Calculated properties

formula  space group  method  result
C$_{16}$H$_{14}$Cr$_{2}$O$_{4}$Se  C2/c  r2SCAN+rVV10  field gradient Vzz (Cr) 6.73 ×10²¹ V/m²; field gradient's asymmetry (Cr) 0.29; quadrupole coupling size (Cr) 24.4 MHz; highest NQR line (Cr) 12.4 MHz; field gradient Vzz (Se) -25.8 ×10²¹ V/m²; field gradient's asymmetry (Se) 0.20
WRbBr$_{6}$  C2/c  r2SCAN+U+rVV10  field gradient Vzz (Rb) 1.15 ×10²¹ V/m²; field gradient's asymmetry (Rb) 0.76; quadrupole coupling size (Rb) 3.70 MHz; highest NQR line (Rb) 2.02 MHz; field gradient Vzz (W) 25.2 ×10²¹ V/m²; field gradient's asymmetry (W) 0.68
Zn$_{6}$Au$_{2}$Zr  C2/m  DFT (r2SCAN)  field gradient Vzz (Zr) 7.83 ×10²¹ V/m²; field gradient's asymmetry (Zr) 0.26; quadrupole coupling size (Zr) 33.3 MHz; highest NQR line (Zr) 9.87 MHz
MgPtAsO₆  P-31c  DFT (r2SCAN)  field gradient Vzz (Mg) -0.15 ×10²¹ V/m²; field gradient's asymmetry (Mg) 0.00; quadrupole coupling size (Mg) 0.739 MHz; highest NQR line (Mg) 0.222 MHz; field gradient Vzz (As) 3.21 ×10²¹ V/m²; field gradient's asymmetry (As) 0.00
GeIrS  P2$_{1}$/c  DFT (r2SCAN)  field gradient Vzz (Ge) -20.0 ×10²¹ V/m²; field gradient's asymmetry (Ge) 0.29; quadrupole coupling size (Ge) 95.0 MHz; highest NQR line (Ge) 15.7 MHz; field gradient Vzz (S) 1.64 ×10²¹ V/m²; field gradient's asymmetry (S) 0.77
RhY$_{6}$P$_{2}$S$_{3}$  C2/m  DFT (r2SCAN)  field gradient Vzz (Rh) 5.34 ×10²¹ V/m²; field gradient's asymmetry (Rh) 0.51; field gradient Vzz (P) 0.72 ×10²¹ V/m²; field gradient's asymmetry (P) 0.03
SnMgTm  I4/mmm  DFT (r2SCAN)  field gradient Vzz (Mg) 0.49 ×10²¹ V/m²; field gradient's asymmetry (Mg) 0.05; quadrupole coupling size (Mg) 2.34 MHz; highest NQR line (Mg) 0.701 MHz; field gradient Vzz (Sn) 6.48 ×10²¹ V/m²; field gradient's asymmetry (Sn) 0.00
NbPd6Sn  P4/mmm  DFT (r2SCAN)  field gradient Vzz (Nb) 0.17 ×10²¹ V/m²; field gradient's asymmetry (Nb) 0.00; quadrupole coupling size (Nb) 1.28 MHz; highest NQR line (Nb) 0.213 MHz; field gradient Vzz (Sn) -0.59 ×10²¹ V/m²; field gradient's asymmetry (Sn) 0.00